First-principles data

r2SCAN with hybrid band edges run on amorphous Hf0.7B0.3O1.85/GaN insulator-semiconductor interface (remark: a learned potential made the glass) finished: valence-edge offset (barrier for holes) = 1.126 eV
DFT (r2SCAN) run on CaPrO(BO3) in #62 finished: electron m* (∥ b) = 0.43 m₀, electron effective mass along c = 0.73 m₀, electron effective mass me* along the a direction = 0.91 m₀
hybrid DFT (HSE06) run on Ga3AlNAs3 in Pm finished: cell volume per atom = 19 Å³/atom
DFT (r2SCAN) run on NaCl-type ThS finished: lightness in the CIE L*a*b* color space = 88, colour parameter a* = -6, colour coordinate b* = 30, chroma C* = 31
r2SCAN shifted to the HSE06 gap run on GdBi2AuO6 in #10 finished: calculated optical absorption onset relative to Eg = 0.45 eV, photon energy hν at the 10 per micron onset of direct absorption = 4.36 eV, direct-transition absorption coefficient α(589 nm) = 0.00 per μm, ideal solar cell efficiency for a 0.5 μm thick absorber with direct absorption only = 8.7 %
DFT (r2SCAN) run on Rh2UO6 in #136, temperature: 300 K finished: ω at 50% κph accumulation (100 nm grains) = 96 1/cm, ω at 90% κph accumulation (100 nm grains) = 232 1/cm
PET-MAD-S 1.6 (machine-learned potential) run on Ti2CN4 in #164 finished: lowest ω_opt(Γ) (< 0 if imaginary) = 163.2 1/cm
r2SCAN with HSE06 band edges run on crystalline TaAlN2 on amorphous HfO2 with 7 O/nm² between them (remark: a learned potential made the glass; doubtful) finished: hole barrier height = 3.744 eV
r2SCAN+rVV10 run on K3BiSc2Se6 in #12 finished: electron mass 12° off the [101] direction = 1.2 m₀, electron m* (∥ b) = 2.0 m₀, electron mass 18° off the [10−1] direction = 2.1 m₀
r2SCAN+rVV10 run on Rb4Ag2BiAs in Amm2 finished: electron effective mass mn* (density of states) = 0.26 m₀, conduction band effective density of states Nc at 300 K = 3.3e+18 per cm³, splitting between the lowest and second-lowest conduction bands = 0.14 eV, hole effective mass mh* = 3.4 m₀, m*_DOS,h = 7.7 m₀, Nv at 300 K = 5.3e+20 per cm³
HSE06+BSE run on K2FCl in #166 finished: binding energy E_bind of the lowest momentum-direct exciton = 1.152 eV, energy of the first bright exciton = 5.184 eV, index of refraction at 589 nm (excitons included) = 1.621
hybrid DFT (HSE06) run on corundum (Al2O3), hydrogen-vacancy pair (H_{i}–V_{Al}) (remark: another spin is within 0.1 eV) finished: net spin magnetic moment ms at defect charge 0 = 2 Bohr magnetons
r2SCAN+rVV10 run on Fd-3m ZnGa2O4(111)/P42/mmc PtS(110) finished: ideal work of separation = 1.78 J/m^2, minimum interfacial distance = 2.06 angstrom, interface dipole barrier = -1.48 eV
strained cells' levels (r2SCAN, without spin-orbit coupling) run on cubic Hf3N4 in I-43d finished: hole deformation potential = 3.8 eV
DFT (r2SCAN) run on SrMg3Rh2 in #191 finished: dNN(Mg–Rh) = 2.66 angstrom, dNN(Sr–Rh) = 3.16 angstrom
r2SCAN+rVV10 run on La2ZrSe5 in #62 finished: E above hull = 0.0 meV per atom, energy of cohesion = 5.60 eV per atom, calculated density = 6.39 g/cc
HSE03 run on SrMgAgSn2 in #119, uniaxial strain ∥ [001]: -1.5% finished: lowest ω_opt(Γ) (< 0 if imaginary) = 38.92 1/cm
r2SCAN with HSE06 band edges run on Ca2GeSiN4 in I-4, Sb on Ge's site (remark: further charges may be stable) finished: ε(1+/1−) − Ev = 3.08 eV, Ec − ε(1+/1−) = 1.93 eV
r2SCAN+rVV10 with HSE06 band edges run on Au(100) contact to 1L MoS2 (remark: this method failed a lab check: a barrier's change between two contacts, against spectra) finished: electron barrier height = 0.65 eV, hole barrier height = 1.428 eV
DFT (r2SCAN) run on CaNi4In6 in I-42m finished: mean atoms-in-molecules (AIM) basin volume for Ca = 14.4 Å3, mean atoms-in-molecules (AIM) basin volume for Ni = 15.2 Å3, mean atoms-in-molecules (AIM) basin volume for In = 22.7 Å3
DSH run on Li2SnGeS4 in #8 finished: calculated band-gap energy = 3.1 eV
r2SCAN+rVV10 run on NaMnUSe4 in Imma finished: unsigned quadrupole coupling constant (QCC) of Mn = 17.8 MHz, Mn NQR frequency ν_NQR (highest line) = 4.78 MHz
vdW-DF run on CuGa2AsSe2 in Cmc21, (010) surface, 10.3 Å film (remark: doubtful: it includes the strain energy of another functional's geometry) finished: surface formation energy = 0.3 J/m^2
DFT (r2SCAN) run on LiTaNb2N4 in Pmma finished: cell volume per atom = 10 Å³/atom